Computed values

According to r2SCAN+U, triclinic Cu3 F12 Pu1 Rb2 (space group P-1) has an electrons per atom (filled shells, Rb 4p) of 6.0, a band centre from the valence band top (filled shells, Rb 4p) of -9.80 eV, an electrons per atom (filled shells, Cu 3d) of 9.1, a band centre from the valence band top (filled shells, Cu 3d) of -1.95 eV, an electrons per atom (filled shells, Pu 6d) of 1.1 and a band centre from the valence band top (filled shells, Pu 6d) of -4.77 eV. According to RPA@r2SCAN, cubic Po1 Sn1 (space group F-43m) has an energy of formation of 0.22 eV/atom. According to DFT-PBEsol, tetragonal Fe3 Mn1 Se4 (space group P-42m) has a density of states within about 0.2 eV of the Fermi level of 1.077 states/eV per atom, a spin polarisation near the Fermi level of -35.61 % and a largest spin moment on one atom of 2.292 μB. According to r2SCAN+rVV10 with HSE06 band edges, the tetragonal Ga2AsP(100) [zincblende (110)]/orthorhombic Ca3SiO(100) heterojunction has a valence offset (film less substrate) of -0.61 eV and a conduction offset (film less substrate) of 0.60 eV. At the r2SCAN + SOC level, monoclinic Cu1 La1 Se2 (space group P2_1/c) shows a undoped Seebeck coefficient (600 K) of -3 μV/K and a undoped Seebeck coefficient (900 K) of -33 μV/K. According to HSE06 + SOC, an Al0.5Ga0.5N/GaN heterostructure grown on GaN(10−10) (remark: this method failed a lab check: barrier for holes) has a hole barrier from the first layer into the second of -0.253 eV. According to r2SCAN with HSE06 band edges, the point defect v(Zn) in monoclinic Ag2 F8 Zn3 (space group C2/m) (2a site at (0, 0, 0)) (remark: further charges may be stable) has a transition level above valence band (-1/-2) of 2.81 eV and a transition level below conduction band (-1/-2) of 0.79 eV. According to r2SCAN+rVV10 with HSE06 band edges, the trigonal Ho2O2Se(0001)/hexagonal MoSe2(0001) heterojunction, fit 2 (remark: 4f levels left out) has a valence offset (film less substrate) of 0.584 eV and a conduction offset (film less substrate) of 2.15 eV. At the rev-vdW-DF2 level, orthorhombic B1 Li2 (space group Cmcm) shows a volume of 13.3 Å³/atom. According to DFT-r2SCAN, tetragonal Bi1 Cu2 Li1 S4 (space group I-42m) (+1.5% (001) biaxial strain, out-of-plane dimension fixed) has a lowest optical phonon at the zone centre (negative if imaginary) of 73.13 cm⁻¹. According to r2SCAN+rVV10, amorphous 34.2Ta2O5·33.6BaO·22.8SiO2·9.4ZrO2 (remark: a learned potential made the glass; this method failed its lab check; its conductivities tend to be low) has a Allen-Feldman thermal conductivity (600 K) of 0.655 W/(m K). According to r2SCAN+rVV10, CsCuCmS3 (space group Cmcm) has a formation energy with spin-orbit coupling of -1.458 eV/atom and a states at Fermi level with spin-orbit coupling of 0.51 per eV per atom.